| compound | space group | system | theory | result |
|---|---|---|---|---|
| monoclinic ZrSe3 (zirconium selenide) | P21/m | - | r2SCAN+D3 | electronic permittivity 9.33 |
| omega-phase Zr | - | - | DFT (r2SCAN) | colour CIELAB (L*) 80; colour CIELAB (a*) 0.00; colour CIELAB (b*) -1; colour CIELAB (C*) 1 |
| cubic intermetallic Y12MgCo6 | Im-3 | - | DFT (r2SCAN) | density 5.09 g/cm³ |
| monoclinic N3H12Zn5In2F15 (11-1) | C2 | - | DFT (r2SCAN) | surface energy 0.42 J/m2 |
| monoclinic KPbMnBr5 (potassium lead manganese bromide) | C2/c | - | hybrid DFT (HSE06) | computed band gap 4.13 eV |
| Ni3InSn5 | P6/mmm | - | DFT (r2SCAN) | formation energy -0.04 eV/atom |
| Ta5Nb4Ni28 | C2/m | (20-3) surface, no spin | DFT (r2SCAN) | work function 4.35 eV |
| monoclinic Li4GaCr3O8 (lithium gallium chromium oxide) | P2/m | - | r2SCAN + SOC | magnetic anisotropy constant 0.18 MJ/m³; magnetic anisotropy energy 0.053 meV per magnetic atom |
| orthorhombic InBa2SbS5 | Cmc21 | - | r2SCAN + SOC | undoped Seebeck coefficient with scattering by density of states (900 K) -312 μV/K |
| Ag2AlBS4 | I-4 | Mg on Al's site, in the growth that favours it most | r2SCAN with HSE06 band edges | formation energy with Fermi level at valence band top (charge 0) 1.17 eV; formation energy with Fermi level at valence band top (charge -1) 1.40 eV |
| Bi2(SO4)3 | C2/c | - | DFT (r2SCAN) | rms displacement at 298 K (Bi, a) 0.098 Å; rms displacement at 298 K (Bi, b) 0.098 Å; rms displacement at 298 K (Bi, c) 0.104 Å; rms displacement at 298 K (S, a) 0.092 Å; rms displacement at 298 K (S, b) 0.094 Å; rms displacement at 298 K (S, c) 0.099 Å |
| rhombohedral ordered Sn0.75Ge0.25O | R3 | - | DFT (PBEsol) | volume 16.8 Å³/atom |
| rhombohedral KScO2 (potassium scandium oxide) | R-3m | Fe incorporated on the Sc sublattice | r2SCAN with HSE06 band edges | transition level above valence band (-1/-2) 5.27 eV |
| monoclinic NiAl2Cl8 (nickel aluminum chloride) | C2/c | - | hybrid DFT (HSE06) | computed band gap 4.34 eV |
| rhombohedral GaLaO3 | - | La-on-Ga antisite defect | r2SCAN with HSE06 band edges | zero phonon line (electron capture at charge +1) 4.45 eV; relaxation energy (electron capture at charge +1) 1.34 eV; mean phonon energy (electron capture at charge +1) 61 meV; classical barrier to nonradiative capture (electron capture at charge +1) 1.81 eV; emission peak if radiative (electron capture at charge +1) 3.11 eV; emission width at 300 K (electron capture at charge +1) 0.74 eV |
| orthorhombic Tl2Au4S3 (thallium gold sulfide) | Pmmn | at 300 K | DFT (r2SCAN) | frequency below which heat is carried in 100 nm grains (50%) 27 cm-1; frequency below which heat is carried in 100 nm grains (90%) 153 cm-1 |